{"compound": "La2MgNi2", "space_group": "P4/mbm", "method": "r²SCAN", "rms displacement along one axis at 298 K (La) [Å]": 0.109, "rms displacement along one axis at 298 K (Mg) [Å]": 0.124, "rms displacement along one axis at 298 K (Ni) [Å]": 0.147}
{"compound": "AcHS", "space_group": "P63/mmc", "method": "r²SCAN", "rms displacement along one axis at 298 K (Ac) [Å]": 0.073, "rms displacement along one axis at 298 K (H) [Å]": 0.153, "rms displacement along one axis at 298 K (S) [Å]": 0.088}
{"compound": "La4FeGa3O12", "space_group": "P-1", "method": "r²SCAN+U", "rms displacement along one axis at 298 K (La) [Å]": 0.071, "rms displacement along one axis at 298 K (Fe) [Å]": 0.061, "rms displacement along one axis at 298 K (Ga) [Å]": 0.059, "rms displacement along one axis at 298 K (O) [Å]": 0.082}
{"compound": "monoclinic SrCuInSe3", "space_group": "P2_1/m", "method": "r²SCAN+rVV10", "rms displacement along one axis at 298 K (Sr) [Å]": 0.107, "rms displacement along one axis at 298 K (Cu) [Å]": 0.123, "rms displacement along one axis at 298 K (In) [Å]": 0.105, "rms displacement along one axis at 298 K (Se) [Å]": 0.100}
{"compound": "tetragonal Ta4FeP", "space_group": "P4/mcc", "method": "r²SCAN", "rms displacement along one axis at 298 K (Ta) [Å]": 0.059, "rms displacement along one axis at 298 K (Fe) [Å]": 0.064, "rms displacement along one axis at 298 K (P) [Å]": 0.062}
{"compound": "monoclinic Mn2CrO4", "space_group": "C2/c", "method": "r²SCAN+U", "rms displacement along one axis at 298 K (Mn) [Å]": 0.071, "rms displacement along one axis at 298 K (Cr) [Å]": 0.062, "rms displacement along one axis at 298 K (O) [Å]": 0.075}
{"compound": "trigonal CaZn7O8", "space_group": "P3m1", "method": "r²SCAN", "rms displacement along one axis at 298 K (Ca) [Å]": 0.111, "rms displacement along one axis at 298 K (Zn) [Å]": 0.091, "rms displacement along one axis at 298 K (O) [Å]": 0.092}
{"compound": "monoclinic CsAs3O8", "space_group": "C2/c", "method": "r²SCAN", "rms displacement along one axis at 298 K (Cs) [Å]": 0.155, "rms displacement along one axis at 298 K (As) [Å]": 0.072, "rms displacement along one axis at 298 K (O) [Å]": 0.092}
{"compound": "tetragonal YRu2Ge2", "space_group": "I4/mmm", "method": "r²SCAN", "rms displacement along one axis at 298 K (Y) [Å]": 0.089, "rms displacement along one axis at 298 K (Ru) [Å]": 0.067, "rms displacement along one axis at 298 K (Ge) [Å]": 0.070}
{"compound": "triclinic CuSO4·H2O", "space_group": "P-1", "method": "r²SCAN", "rms displacement along one axis at 298 K (Cu) [Å]": 0.099, "rms displacement along one axis at 298 K (H) [Å]": 0.169, "rms displacement along one axis at 298 K (S) [Å]": 0.086, "rms displacement along one axis at 298 K (O) [Å]": 0.112}
{"compound": "trigonal Fr2TcF6", "space_group": "P-3m1", "method": "r²SCAN", "rms displacement along one axis at 298 K (Fr) [Å]": 0.144, "rms displacement along one axis at 298 K (Tc) [Å]": 0.121, "rms displacement along one axis at 298 K (F) [Å]": 0.162}
{"compound": "oP10-CrB4", "method": "r²SCAN", "rms displacement along one axis at 298 K (Cr) [Å]": 0.040, "rms displacement along one axis at 298 K (B) [Å]": 0.059}
{"compound": "trigonal RbW3Cl9", "space_group": "P-3", "method": "r²SCAN+U", "rms displacement along one axis at 298 K (Rb) [Å]": 0.217, "rms displacement along one axis at 298 K (W) [Å]": 0.132, "rms displacement along one axis at 298 K (Cl) [Å]": 0.163}
{"compound": "trigonal Mg2Ga2Se4S", "space_group": "P-3m1", "method": "r²SCAN+rVV10", "rms displacement along one axis at 298 K (Mg) [Å]": 0.118, "rms displacement along one axis at 298 K (Ga) [Å]": 0.105, "rms displacement along one axis at 298 K (Se) [Å]": 0.105, "rms displacement along one axis at 298 K (S) [Å]": 0.099}
{"compound": "BaSrZn2O2Te2", "space_group": "P3m1", "method": "r²SCAN", "rms displacement along one axis at 298 K (Ba) [Å]": 0.102, "rms displacement along one axis at 298 K (Sr) [Å]": 0.101, "rms displacement along one axis at 298 K (Zn) [Å]": 0.113, "rms displacement along one axis at 298 K (O) [Å]": 0.108, "rms displacement along one axis at 298 K (Te) [Å]": 0.101}
{"compound": "cubic NiGaCr4Se8", "space_group": "F-43m", "method": "r²SCAN", "rms displacement along one axis at 298 K (Ni) [Å]": 0.094, "rms displacement along one axis at 298 K (Ga) [Å]": 0.086, "rms displacement along one axis at 298 K (Cr) [Å]": 0.082, "rms displacement along one axis at 298 K (Se) [Å]": 0.083}
{"compound": "monoclinic YCuSe2", "space_group": "C2/m", "method": "r²SCAN", "rms displacement along one axis at 298 K (Y) [Å]": 0.091, "rms displacement along one axis at 298 K (Cu) [Å]": 0.120, "rms displacement along one axis at 298 K (Se) [Å]": 0.091}
{"compound": "orthorhombic Sm2ThS5", "space_group": "Pnma", "method": "r²SCAN", "rms displacement along one axis at 298 K (Sm) [Å]": 0.087, "rms displacement along one axis at 298 K (Th) [Å]": 0.075, "rms displacement along one axis at 298 K (S) [Å]": 0.089}
{"compound": "rhombohedral Bi3SbTe6", "space_group": "R-3m", "method": "r²SCAN+rVV10", "rms displacement along one axis at 298 K (Bi) [Å]": 0.126, "rms displacement along one axis at 298 K (Sb) [Å]": 0.130, "rms displacement along one axis at 298 K (Te) [Å]": 0.116}
{"compound": "monoclinic LiYO2", "method": "r²SCAN", "rms displacement along one axis at 298 K (Li) [Å]": 0.129, "rms displacement along one axis at 298 K (Y) [Å]": 0.067, "rms displacement along one axis at 298 K (O) [Å]": 0.082}
{"compound": "rhombohedral YAsO3", "space_group": "R3m", "method": "r²SCAN", "rms displacement along one axis at 298 K (Y) [Å]": 0.091, "rms displacement along one axis at 298 K (As) [Å]": 0.106, "rms displacement along one axis at 298 K (O) [Å]": 0.119}
{"compound": "Y2(CN2)3", "space_group": "R-3c", "method": "r²SCAN", "rms displacement along one axis at 298 K (Y) [Å]": 0.091, "rms displacement along one axis at 298 K (C) [Å]": 0.106, "rms displacement along one axis at 298 K (N) [Å]": 0.122}
{"compound": "Ca3AlSb3", "space_group": "Pnma", "method": "r²SCAN+rVV10", "rms displacement along one axis at 298 K (Ca) [Å]": 0.111, "rms displacement along one axis at 298 K (Al) [Å]": 0.103, "rms displacement along one axis at 298 K (Sb) [Å]": 0.099}
{"compound": "tetragonal HfF4", "space_group": "P4_2/m", "method": "r²SCAN", "rms displacement along one axis at 298 K (Hf) [Å]": 0.057, "rms displacement along one axis at 298 K (F) [Å]": 0.092}
{"compound": "NaYS2", "space_group": "R-3m", "method": "r²SCAN", "rms displacement along one axis at 298 K (Na) [Å]": 0.131, "rms displacement along one axis at 298 K (Y) [Å]": 0.085, "rms displacement along one axis at 298 K (S) [Å]": 0.089}
{"compound": "orthorhombic K5AuO2I2", "space_group": "Pbam", "method": "r²SCAN+rVV10", "rms displacement along one axis at 298 K (K) [Å]": 0.137, "rms displacement along one axis at 298 K (Au) [Å]": 0.104, "rms displacement along one axis at 298 K (O) [Å]": 0.119, "rms displacement along one axis at 298 K (I) [Å]": 0.134}
{"compound": "orthorhombic CsSnF3", "space_group": "Pnma", "method": "r²SCAN", "rms displacement along one axis at 298 K (Cs) [Å]": 0.166, "rms displacement along one axis at 298 K (Sn) [Å]": 0.144, "rms displacement along one axis at 298 K (F) [Å]": 0.187}
{"compound": "monoclinic Sr3B2Se6", "space_group": "C2/c", "method": "r²SCAN+rVV10", "rms displacement along one axis at 298 K (Sr) [Å]": 0.113, "rms displacement along one axis at 298 K (B) [Å]": 0.108, "rms displacement along one axis at 298 K (Se) [Å]": 0.112}
{"compound": "β-Al2TiO5", "space_group": "Cmcm", "method": "r²SCAN", "rms displacement along one axis at 298 K (Al) [Å]": 0.061, "rms displacement along one axis at 298 K (Ti) [Å]": 0.056, "rms displacement along one axis at 298 K (O) [Å]": 0.070}
{"compound": "tetragonal Sr2CoO2Cl2", "space_group": "I4/mmm", "method": "r²SCAN+U", "rms displacement along one axis at 298 K (Sr) [Å]": 0.089, "rms displacement along one axis at 298 K (Co) [Å]": 0.081, "rms displacement along one axis at 298 K (O) [Å]": 0.091, "rms displacement along one axis at 298 K (Cl) [Å]": 0.107}
{"compound": "monoclinic NaTl3Cu4Te2O12", "space_group": "C2/m", "method": "r²SCAN", "rms displacement along one axis at 298 K (Na) [Å]": 0.125, "rms displacement along one axis at 298 K (Tl) [Å]": 0.190, "rms displacement along one axis at 298 K (Cu) [Å]": 0.097, "rms displacement along one axis at 298 K (Te) [Å]": 0.080, "rms displacement along one axis at 298 K (O) [Å]": 0.102}
{"compound": "orthorhombic BaY2O4", "space_group": "Pnma", "method": "r²SCAN", "rms displacement along one axis at 298 K (Ba) [Å]": 0.079, "rms displacement along one axis at 298 K (Y) [Å]": 0.066, "rms displacement along one axis at 298 K (O) [Å]": 0.082}